Simulation summary

r²SCAN predicts that hexagonal Hf<sub>6</sub>NiAl<sub>2</sub> in No. 189 has a real part of the dielectric constant at a wavelength of 633 nm of 5.1 and an optical dielectric constant (imaginary part, 633 nm) of 22.
r²SCAN predicts that the (110) surface plane of monoclinic ZnGeAsP in No. 9 (Zn-terminated, with P beneath and, on the other side, As-terminated, with Zn, As and Ge beneath) has an average surface energy of 0.94 J m⁻² and an azimuthally averaged mean surface stress (tensile > 0) of 1.4 N/m.
r²SCAN gives orthorhombic La<sub>2</sub>Ir<sub>3</sub>Ga<sub>5</sub> in No. 72 a volume-normalised absorption cross-section of a small spherical particle in water over 400–700 nm of 15 μm²/μm³ and a volume-normalised absorption cross-section of a small spherical particle in water over 700–1350 nm of 6.0 μm²/μm³.
r2SCAN+rVV10 predicts that C10H18BrNO4S in P21 has an effective electron mass at 8° to the a direction of 9.8 mₑ and an electron effective mass along the b axis of 13 mₑ.
r²SCAN gives NiPdTe3 in Pm an avg. Bader vol. (Ni) of 13.1 Å3, an avg. Bader vol. (Pd) of 19.7 Å3 and an avg. Bader vol. (Te) of 28.5 Å3.
r2SCAN+U+rVV10 predicts that monoclinic MnBr<sub>2</sub>Cl<sub>2</sub> in No. 15 has a cell volume per atom of 29 Å^3/atom.
r²SCAN predicts that monoclinic Sr<sub>2</sub>RhH<sub>7</sub> in No. 15 has a hull distance of 0.0 meV per atom, a cohesive energy of the solid of 3.16 eV per atom and a calculated density of 3.93 g/cm^3.
HSE06 with spin–orbit coupling gives an InP/Hg<sub>x</sub>Cd<sub>1−x</sub>S (x = 0.25) heterostructure on a (110) InP substrate a valence-band offset (InP minus Hg<sub>0.25</sub>Cd<sub>0.75</sub>S) of 0.708 eV, a calculated energy gap of InP of 1.38 eV and a calculated energy gap of Hg<sub>0.25</sub>Cd<sub>0.75</sub>S of 1.60 eV.
r²SCAN predicts that Ba3MgIrO6 in R-3c has a m<sub>h</sub> (∥ ab) of 5.4 mₑ and a hole effective mass along c of 1.4 mₑ.
r²SCAN gives orthorhombic Hf<sub>3</sub>RhO in No. 63 an unscreened intraband plasma energy of 3.60 eV, a minimum unscreened plasma energy over polarizations of 2.76 eV, a lowest plasmon energy of 14.48 eV, a solar absorptance at zero transmittance of 45 %, a T<sub>vis</sub> of a 10 nm film of 28 % and a width of the hyperbolic frequency range of 0.00 eV.
r2SCAN+rVV10 gives monoclinic CeSb<sub>3</sub>S<sub>6</sub> in No. 11 a saturation magnetisation μ_0M_s of 0.046 T.
r2SCAN+rVV10 gives a film of Nd<sub>2</sub>O<sub>2</sub>Te(103) on Dy<sub>2</sub>O<sub>2</sub>Te(103) a W<sub>sep</sub> of 1.90 J m⁻², a closest atomic contact across the interface of 2.22 Å and an interfacial dipole of -0.359 eV.
r²SCAN predicts that orthorhombic VMnNiPt in No. 47 has a cell volume per atom of 13 Å^3/atom.
PET-MAD-S 1.6+D3(BJ) (machine-learned potential) gives orthorhombic Cs<sub>2</sub>Rb<sub>2</sub>TeHI in No. 44 an aggregate shear-wave velocity V<sub>S</sub> of 1.248 km s⁻¹ and a Debye temperature (elastic) of 118.4 K.
r²SCAN predicts that the (001) surface plane of tetragonal MnCr<sub>2</sub>O<sub>6</sub> in No. 136 has a surface energy σ of 1.3 J m⁻².
r²SCAN predicts that hexagonal CuGa<sub>2</sub>Si<sub>2</sub>N<sub>5</sub> in No. 187 has a cell volume per atom of 11 Å^3/atom.